r2SCAN0 gives CsSmCdSe3 [Cmcm] a ΔE_f of -1.74 eV per atom.

DFT (r2SCAN) gives InAg4Mg3 [#123] an ω_p of 7.54 eV, an rms Fermi velocity ⟨v_F²⟩^(1/2) of 13.1 ×10⁵ m/s, a ρ_0 × λ of 11.5 ×10⁻¹⁶ Ω m², a lowest free-carrier plasma energy of 7.32 eV, a largest principal value of ω_p of 7.64 eV and a figure of merit ρλ along the optimal transport axis of 11.2 ×10⁻¹⁶ Ω m².

hybrid DFT (HSE06) gives Co3Cs2S4 [#72] a theoretical bandgap energy of 2.61 eV.

DFT (PBEsol) predicts that CaCuF6 [R-3] (+1.6% biaxial strain in the (0001) plane) has a lowest zone-center optical phonon frequency (negative if imaginary) of 99.23 cm⁻¹.

DFT (r2SCAN) gives SnAgEr [#186] a dip position in the reflection spectrum of 400 nm and a minimum reflectance of the dip of 44 %.

DFT-LDA predicts that CsK2InCl4 [P2/m] (on the lattice of RbK2InCl4) has a theoretical lowest direct band-gap energy E_dir of 3.193 eV.

hybrid DFT (HSE06) gives BiLi2Sr2SbTe6 [#2] (2:2 superlattice) a mean nearest-neighbour (NN) distance of antimony for a coordination number of 6 of 3.080 Å.

optB86b-vdW predicts that MoTi2 [#69] has a V/N of 16.2 Å3/atom.

r2SCAN+rVV10 predicts that InNaK2Br6 [#14] has an electric field gradient V_zz at K of -0.66 ×10²¹ V/m², a K quadrupolar asymmetry parameter η_Q of 0.19, an absolute value of the nuclear quadrupole coupling constant of potassium of 0.964 MHz, a highest NQR transition frequency for K of 0.485 MHz, an electric field gradient V_zz at Na of 0.168 ×10²¹ V/m² and a Na quadrupolar asymmetry parameter η_Q of 0.52.

DFT (r2SCAN) predicts that Lu2SiO5 [P21/c] has a magnetization M of 0.00 μ_B/atom.

DFT (r2SCAN) predicts that V2KAsO8 [#12] has a mean K Bader volume of 20.1 Å^3, a mean V Bader volume of 7.7 Å^3, a mean As Bader volume of 5.6 Å^3 and a mean O Bader volume of 16.2 Å^3.

r2SCAN+rVV10 predicts that InRbI2 [#166] has a DOS effective mass m_d* of the conduction band of 0.50 mₑ, a 300 K effective density of conduction-band states N_C of 8.8e+18 cm^-3, an energy of the next conduction band above the lowest one of 1.24 eV, a m_h* of 3.5 mₑ, a m_dh* of 18 mₑ and a VB effective density of states at 300 K of 1.9e+21 cm^-3.

r2SCAN with spin–orbit coupling predicts that free carriers (electrons) in strontium amide [#141] has a maximum power factor per unit relaxation time (PF/τ) at 300 K of 2.8 ×10¹⁰ W/(m K² s), a maximum power factor per unit relaxation time (PF/τ) at 600 K of 7.8 ×10¹⁰ W/(m K² s) and a maximum power factor per unit relaxation time (PF/τ) at 900 K of 14 ×10¹⁰ W/(m K² s).

DFT (r2SCAN) gives yttrium dialuminide [#194] an ω_p of 3.93 eV, an rms Fermi velocity ⟨v_F²⟩^(1/2) of 4.54 ×10⁵ m/s, a ρ_0 × λ of 15.8 ×10⁻¹⁶ Ω m², a lowest free-carrier plasma energy of 3.73 eV, a largest principal value of ω_p of 4.32 eV and a figure of merit ρλ along the optimal transport axis of 14.0 ×10⁻¹⁶ Ω m².

DFT (r2SCAN) gives Be3K2SiAs4 [#21] an energy separation ΔE to the next valence band of 0.00 eV.

hybrid DFT (HSE06) predicts that a defect pair of a tellurium atom occupying a phosphorus lattice site and a silicon atom occupying a gallium lattice site (TeP–SiGa) in 3C-gallium(III) phosphide has a total magnetic moment in charge state +2 of 0 Bohr magnetons and a total magnetic moment in charge state 0 of 0 Bohr magnetons.

DFT (r2SCAN) predicts that Mg6Y2La [#191] has a CIE L* of 85, an a* coordinate in CIELAB color space of 0.00, a colour coordinate b* of 2 and a metric chroma C*_ab of 2.

DFT (r2SCAN) predicts that RhMnCs2H6 [#164] has a D(E_F) of 0.22 per eV per atom.

r2SCAN+rVV10 predicts that Ta2B(001) [I4/mcm] grown on Cu(100) [Fm-3m] has a W_sep of 4.73 J m-2, a closest atomic contact across the interface of 2.23 Å and a work function of the film minus that of the substrate of 0.68 eV.

r2SCAN+DMFT at 600 K, paramagnetic gives Mo3VLi2N6 [#8] (double counting: following, bands: r2scan, kelvin: 600) a theoretical paramagnetic-phase band gap from dynamical mean-field theory of 0.0 eV, a largest dynamically screened local magnetic moment along a single axis in the paramagnetic phase (DMFT) of 0.90 Bohr magnetons and a largest equal-time local moment ⟨m_z²⟩^(1/2) from dynamical mean-field theory (DMFT) of 1.71 Bohr magnetons.

r2SCAN+rVV10 with HSE06 band edges predicts that a tellurium atom occupying a bismuth lattice site (TeBi) in Bi2CaBa2 [#36] (lattice site 4a (0 0.18 0.74), growth environment most favourable for its incorporation) has a charge-state +1 formation energy (E_F at the VB maximum) of -0.07 eV and a charge-state 0 formation energy (E_F at the VB maximum) of 1.27 eV.

DFT (r2SCAN) predicts that In4ZnSr [#63] has a Re(ε) at 633 nm of -21 and an imaginary part of the dielectric function at 633 nm of 25.

r2SCAN+rVV10 gives antiperovskite K3OI (T/K = 300) a cubic-to-harmonic force ratio in percent at classical thermal displacements of 27, a Γ_4ph as a percentage of Γ_total for heat-carrying phonons of 25 and a percentage contribution of tunneling to thermal conductivity of 12.

r2SCAN+rVV10 gives MgGeO3(010) [C2/c] grown on CuPN2(110) [I-42d] a W_sep of 1.18 J m-2, a closest atomic contact across the interface of 1.68 Å and a potential step due to the interface dipole of -0.774 eV.

DFT (r2SCAN) predicts that Zr2In3 [Fdd2] has an unscreened plasma energy of the conduction electrons of 3.10 eV, a minimum Drude plasma frequency over polarization directions of 2.54 eV, an energy of the lowest-lying plasmon of 13.63 eV, a solar absorptance of an opaque sample of 47 %, a luminous transmittance of a 10 nm thick film of 25 % and a hyperbolic spectral bandwidth Δ(ħω) of 0.00 eV.

r2SCAN+rVV10 gives melt-quenched amorphous Sn0.58In0.24Mg0.18Ox (remark: a learned potential made the glass; this method failed its lab check; its conductivities tend to be low) a harmonic (Allen-Feldman) thermal conductivity at 600 K of 0.965 W/m·K.

r2SCAN+rVV10 with HSE06 band edges gives an oxygen monovacancy (v_O) in vanadium(V) oxyfluoride [#14] (assuming phase equilibrium with the bulk decomposition products) (remark: further charges may be stable) a charge-state +2 formation energy (E_F at the VB maximum) of -3.36 eV, a charge-state +1 formation energy (E_F at the VB maximum) of -2.10 eV and a charge-state 0 formation energy (E_F at the VB maximum) of 1.42 eV.

DFT (r2SCAN) predicts that YInO3 [Pnma] (at 3 GPa) has a longest In bond length in the first coordination shell of 2.190 Å and a volume change of -1.791 %.

DFT (r2SCAN) gives ScRbS2 [#166] a mean Rb Bader volume of 26.0 Å^3, a mean Sc Bader volume of 10.4 Å^3 and a mean S Bader volume of 30.5 Å^3.

DFT (r2SCAN) gives Yb2Pb [P63/mmc] a D(E_F) of 0.58 per eV per atom.

DFT (r2SCAN) gives Os2SmB2 [#70] a first-neighbor distance r(Os–B) of 2.08 Å and a first-neighbor distance r(Sm–B) of 2.82 Å.

SevenNet-0 (machine-learned potential) predicts that Cd2Sn2PSb3 [C2] has a Hill shear modulus of 8.26 GPa, an isotropic Young's modulus in the Voigt–Reuss–Hill (VRH) scheme of 23.11 GPa and a Poisson's ratio ν_H in the Hill approximation of 0.399.